DFT results

1. TaNb6In (Pm-3): DFT (r2SCAN) mean energy of a set of vacancies 3.33 eV
2. La5Ni6In11 (Cmmm): DFT (r2SCAN) mean energy of a set of vacancies 1.10 eV
3. Ca2Zn3Ga (Cm): DFT (r2SCAN) mean energy of a set of vacancies 1.29 eV
4. Mg14AgIn (P4/mmm): DFT (r2SCAN) mean energy of a set of vacancies 0.49 eV
5. ScAl2Ge (I4/mmm): DFT (r2SCAN) mean energy of a set of vacancies 1.60 eV
6. Zr6Ni7Al16 (Fm-3m): DFT (r2SCAN) mean energy of a set of vacancies 1.89 eV
7. Th (Fm-3m): DFT (r2SCAN) mean energy of a set of vacancies 2.24 eV